Li<sub>3</sub>SbSe<sub>3</sub>S (No. 8)
functional: DFT (PBEsol)
unit cell volume (Z = 2): 380.9 Å³

FeCo<sub>2</sub>Pt (No. 12)
functional: EAM (force field)
unit cell volume (8 atoms): 92.34 Å³

SrNi<sub>2</sub>P<sub>4</sub> (No. 139)
functional: DFT (r2SCAN)
unit cell volume (14 atoms): 236.5 Å³

NbW8Mn (R3m)
functional: DFT (r2SCAN)
unit cell volume (hexagonal axes, 30 atoms): 475.2 Å³

HfSnO<sub>4</sub> (No. 113)
functional: DFT (r2SCAN)
unit cell volume (12 atoms): 147.6 Å³

TiFe31Pd32 (I4/mmm)
functional: DFT (r2SCAN)
unit cell volume (128 atoms): 1759 Å³

PtSbSe (No. 156)
functional: DFT (r2SCAN)
unit cell volume (3 atoms): 66.15 Å³

Mg<sub>3</sub>Sc<sub>4</sub>Rh (No. 123)
functional: SOGGA11
unit cell volume (8 atoms): 185.1 Å³

TaOs3 (Pm-3m)
functional: hybrid DFT (HSE06)
unit cell volume (Z = 1): 58.96 Å³

CaAl2Si2-type BaCd<sub>2</sub>As<sub>2</sub>
functional: vdW-DF
unit cell volume: 150.5 Å³
number of atoms in the cell: 5

CaRhAl (No. 189)
functional: DFT (r2SCAN)
unit cell volume: 170.6 Å³
number of formula units Z: 3

SiGe (No. 44)
functional: GFN1-xTB (tight binding)
unit cell volume: 194.3 Å³
number of formula units Z: 4

Sc2ZnSb (Amm2)
functional: DFT (r2SCAN)
unit cell volume (8 atoms): 172.0 Å³

MgHgZn<sub>2</sub>S<sub>4</sub> (No. 160)
functional: LDA+U
unit cell volume (hexagonal axes): 495.4 Å³
number of formula units Z: 3
volume per atom: 20.64 Å³

ScW<sub>5</sub> (No. 65)
functional: DFT (PBEsol)
unit cell volume: 193.1 Å³
number of atoms in the cell: 12

FeNb<sub>2</sub>O<sub>7</sub> (No. 13)
functional: r2SCAN+U+rVV10
unit cell volume: 449.2 Å³
number of atoms in the cell: 40